DFT results

[DFT-PBE] bcc Ta: unit cell volume (2 atoms) = 36.64 Å³
[vdW-DF-cx] trigonal lanthanum platinum bismuth oxide LaPtBiO6 in #149: unit-cell volume (Z = 1) = 133.6 Å³, volume per atom = 14.84 Å³
[GFN1-xTB (tight binding)] rhombohedral B7P3As2Sb2 in #160: cell volume (hexagonal axes) = 569.3 Å³, number of atoms in the cell = 42, volume per atom = 13.56 Å³
[MACE-MPA-0 (machine-learned potential)] orthorhombic Ga5N2P2As in #44: unit cell volume (Z = 2) = 346.3 Å³
[SevenNet-l3i5 (machine-learned potential)] orthorhombic Nb2VZrHfN5 in #44: unit cell volume (Z = 2) = 219.8 Å³
[DFT-PBEsol] orthorhombic intermetallic Mg2NiCd2Zn in #22: unit cell volume (Z = 8) = 840.4 Å³
[rigid-ion Morse (force field)] trigonal magnesium zinc oxide MgZn2O3 in #156: cell volume V (6 atoms) = 70.82 Å³
[r2SCAN+rVV10] monoclinic Hg3As4O8 in #13: unit cell volume = 556.8 Å³, number of atoms in the cell = 30